compound & symmetry & system & functional & remark & result & lab value \\
\hline
C$_3$H$_9$ClSi & P2$_1$/m & at p = 2 GPa & HSE06+BSE & - & binding energy of the lowest direct exciton 1.548 eV; energy of the lowest bright exciton 6.737 eV; refractive index at 589 nm with excitons 1.730 & - \\
C$_6$H$_8$S$_4$ & P1 & at p = 4 GPa & HSE06+BSE & - & binding energy of the lowest direct exciton 1.678 eV; energy of the lowest bright exciton 2.416 eV & - \\
CBr4 & I-42m & at 3 GPa & HSE06+BSE & - & binding energy of the lowest direct exciton 1.186 eV; refractive index at 589 nm with excitons 2.156 & CBr4 (monoclinic, C2/c) at ambient pressure: refractive index 1.713 (at 589 nm, middle principal value) \\
LiBa$_2$O$_2$F & R$\bar{3}$m & - & HSE06+BSE & - & binding energy of the lowest direct exciton 1.210 eV; energy of the lowest bright exciton 3.828 eV; refractive index at 589 nm with excitons 1.836 & - \\
ordered BaN$_3$Br$_{0.5}$Cl$_{0.5}$ & Pm & - & HSE06+BSE & - & binding energy of the lowest direct exciton 2.446 eV; refractive index at 589 nm with excitons 1.933 & - \\
NaInSnF6 & P312 & - & HSE06+BSE & - & binding energy of the lowest direct exciton 1.110 eV; energy of the lowest bright exciton 3.511 eV; refractive index at 589 nm with excitons 1.788 & - \\
NaFeO6Cl & P312 & - & HSE06+BSE & - & binding energy of the lowest direct exciton 1.635 eV; energy of the lowest bright exciton 2.420 eV & - \\
RbAgC2 & P42/mmc & - & HSE06+BSE & - & binding energy of the lowest direct exciton 1.104 eV; energy of the lowest bright exciton 2.910 eV; reflectance at 589 nm 12.61 %; refractive index at 589 nm 2.101 & - \\
Bi$_2$MgF$_8$ & C2/m & - & G0W0+BSE & - & binding energy of the lowest direct exciton 1.553 eV; energy of the lowest bright exciton 6.969 eV; refractive index at 589 nm with excitons 1.666 & - \\
LiNbO3-type TiZnO$_3$ & R3c & uniaxial strain ∥ [0001]: +2.4% & HSE06+BSE & - & binding energy of the lowest direct exciton 0.501 eV; energy of the lowest bright exciton 4.215 eV; refractive index at 589 nm with excitons 2.419 & - \\
AlLiO₈Te₂ & C2/m, #12 & in the unit cell of LiAlSe₂O₈ & HSE06+BSE & - & binding energy of the lowest direct exciton 0.893 eV; energy of the lowest bright exciton 2.258 eV & - \\
ordered BaGaTa$_{0.5}$Nb$_{0.5}$O$_5$ & P$\bar{1}$ & - & HSE06+BSE & - & binding energy of the lowest direct exciton 0.814 eV; refractive index at 589 nm with excitons 2.188 & - \\
CuMgKS$_2$ & P2/c & +3% [001]/[010] shear strain & HSE06+BSE & - & binding energy of the lowest direct exciton 0.577 eV; refractive index at 589 nm with excitons 2.267 & - \\
Fr2AsOCl4F & I4mm & - & HSE06+BSE & - & binding energy of the lowest direct exciton 2.259 eV; energy of the lowest bright exciton 1.153 eV & - \\
HfSn$_2$SiO$_6$ & R3 & under biaxial strain of -2% in the (0001) plane & G0W0+BSE & doubtful: the k-points may have missed a band edge, or a crossing of bands & binding energy of the lowest direct exciton 0.500 eV & - \\
fluorite-type SrCl$_2$ & - & - & HSE06+BSE & - & binding energy of the lowest direct exciton 0.727 eV; refractive index at 589 nm with excitons 1.859 & refractive index 1.65 (at 589 nm) \\